DFT results

Ga3Al3In2P6Sb2 (No. 8) by r2SCAN meta-GGA → mean bond length at the Ga site for 4-fold coordination 2.481 angstrom, mean bond length at the Al site for 4-fold coordination 2.481 angstrom